PBEsol predicts that CaMg5P4 (#164) has a bulk modulus of 62 GPa.
r2SCAN gives Ba2ZnB6O12 (#2) an electrons per atom (filled shells, Ba 5p) of 5.9, a band centre from the valence band top (filled shells, Ba 5p) of -10.16 eV, an electrons per atom (filled shells, Zn 3d) of 9.9, a band centre from the valence band top (filled shells, Zn 3d) of -4.57 eV, an electrons per atom (filled shells, B 2p) of 1.1 and a band centre from the valence band top (filled shells, B 2p) of -5.22 eV.
r2SCAN gives dimagnesium cobalt pentahydride (#129) (temperature: 300 K) a cubic forces at classical thermal displacements percent of harmonic of 20, a four phonon percent of heat carrying phonons scattering of 15 and a tunnelling percent of conductivity of 4.
r2SCAN+rVV10 gives a neutral missing Te atom (Va_Te) (site 4 of 8) in WMo2VTe8 (#156) (36-atom supercell, elemental reference states) a formation energy of 2.07 eV.
r2SCAN+rVV10 with HSE06 band edges gives a F-on-O substitution (FO) in AuSeO3 (#2) (Wyckoff position 2i (0.39, 0.06, 0.82)) a zero phonon line (hole capture at charge 0) of 1.17 eV and a classical barrier to nonradiative capture (hole capture at charge 0) of 0.04 eV.
r2SCAN gives Mg2WMoN4 (#187) a mean Bader basin volume (Mg) of 4.4 Å³, a mean Bader basin volume (W) of 10.8 Å³, a mean Bader basin volume (Mo) of 10.6 Å³ and a mean Bader basin volume (N) of 11.8 Å³.
r2SCAN gives Li2TaO3 (#70) a rms displacement at 298 K (O, a) of 0.077 Å, a rms displacement at 298 K (O, b) of 0.081 Å and a rms displacement at 298 K (O, c) of 0.076 Å.
r2SCAN gives FeRh4CuAl2 (#123) a permittivity at 633 nm (ε1) of 2.7 and a permittivity at 633 nm (ε2) of 26.
PBEsol gives scheelite-type scandium orthovanadate (#88) (+1.5% equibiaxial strain in (001), other strain components zero) an energy relative to the unstrained cell of 6.117 meV/atom and a mean in-plane stress, positive in tension of 6.090 GPa.
r2SCAN with independent particles and HSE06's gap, where absorption reaches 1 per μm predicts that chalcopyrite CuAlSe2 (I-42d) has a photon energy at which absorption reaches 1 per μm of 2.43 eV.
r2SCAN gives Ni2PtAl (I-4m2) a mean Bader basin volume (Ni) of 11.7 Å³, a mean Bader basin volume (Pt) of 21.0 Å³ and a mean Bader basin volume (Al) of 5.1 Å³.
r2SCAN+U shifted to the HSE06 gap predicts that NiSn(SO4)2 (#12) has a refractive index at 589 nm (along a) of 1.81, a refractive index at 589 nm (along b) of 1.82 and a refractive index at 589 nm (perpendicular to the ab plane) of 1.85.